First-principles data

GGA-PBEsol gives trigonal Hf₆O in P-31m, trigonal a conventional cell volume (Z = 1) of 131.9 Å³ and a volume per atom of 18.85 Å³.
PET-MAD-S 1.6 (machine-learned potential) predicts that fluorite-type AuGa₂ has a conventional cell volume of 226.1 Å³, a number of formula units Z of 4 and a volume per atom of 18.84 Å³.